DFT results

Q: What does DFT (r2SCAN) give for tetragonal As2CaNi2 in I4/mmm?
A: The electrons per atom (filled shells, Ni 3d) is 9.0, the band centre from the Fermi level (filled shells, Ni 3d) is -2.07 eV, the electrons per atom (filled shells, As 4s) is 1.7, the band centre from the Fermi level (filled shells, As 4s) is -12.10 eV, the electrons per atom (filled shells, As 4p) is 4.0 and the band centre from the Fermi level (filled shells, As 4p) is -4.41 eV.

Q: What does DFT (r2SCAN) give for rhombohedral Co2Cr3Ga2 in R3m?
A: The electrons per atom (filled shells, Ga 4p) is 2.5 and the band centre from the Fermi level (filled shells, Ga 4p) is -3.80 eV.

Task: estimate the DFT (r2SCAN) result for SrZnAsF in P4/nmm.
Answer: electrons per atom (filled shells, F 2p) 5.8 and band centre from the valence band top (filled shells, F 2p) -6.11 eV

Q: What does r2SCAN+rVV10 give for orthorhombic Ba3Bi7Pd2 in Cmmm?
A: The electrons per atom (filled shells, Bi 6p) is 3.6 and the band centre from the Fermi level (filled shells, Bi 6p) is -2.62 eV.